When Sr₂CaMgCu₄P₄ (C2/m) is calculated with PET-OMAD-S (machine-learned potential), the volume of the unit cell (Z = 2) is 436.0 Å³.

When ZrSn₃S₄Se₄ (P3m1) is calculated with PBE+D3(BJ), the volume of the unit cell is 285.6 Å³ and the number of atoms in the cell is 12.

We ran LDA on hexagonal Ni₃Sn and found that its volume of the unit cell (Z = 2) is 96.57 Å³.

We ran MACE-MPA-0 (machine-learned potential) on HfSi2C3 (P3m1) and found that its volume of the unit cell is 148.3 Å³ and its number of atoms in the cell is 12.

We ran r²SCANh on 6H-Ba₃ZnSb₂O₉ and found that its volume of the unit cell (Z = 2) is 428.7 Å³.

When CaPb₂S₃ (P-3m1) is calculated with HSE06, the volume of the unit cell is 153.4 Å³ and the number of formula units Z is 1.

When PtPdAgIn (Pmmm) is calculated with rMS-RPBEl, the volume of the unit cell (Z = 1) is 66.05 Å³ and the volume per atom is 16.51 Å³.

When MgY₂ScAs (P4/mmm) is calculated with PBEsol, the volume of the unit cell is 145.4 Å³, the number of atoms in the cell is 5 and the volume per atom is 29.08 Å³.

When ScHO (F-43m) is calculated with r²SCAN+D4, the volume of the unit cell (12 atoms) is 116.2 Å³.

When La₂MgCo₂ (Immm) is calculated with r2SCAN, the volume of the unit cell (Z = 2) is 229.5 Å³.

We ran PBE on Nb₂Se₅ (I4/mmm) and found that its volume of the unit cell (14 atoms) is 563.7 Å³.

We ran r2SCAN on Dy₂Ni₂Cu (Immm) and found that its volume of the unit cell (10 atoms) is 174.2 Å³ and its volume per atom is 17.42 Å³.

We ran PBE on In2Al2P3As (Cm) and found that its volume of the unit cell is 387.4 Å³ and its number of atoms in the cell is 16.

When PbHgS₂ (P3m1) is calculated with LDA, the volume of the unit cell (4 atoms) is 113.9 Å³ and the volume per atom is 28.48 Å³.

We ran HSEsol on Rb13NaMgGe16 (P21/c) and found that its volume of the unit cell (62 atoms) is 2248 Å³.

When RaCaSiO₄ (Pnma) is calculated with r2SCAN, the volume of the unit cell is 428.4 Å³ and the number of formula units Z is 4.